crystal & symmetry & theory & entropy at 298.15 K [J/(mol K)] \\
\hline
hexagonal Ru2IrNi & No. 187 & DFT-PBEsol & 122.24 \\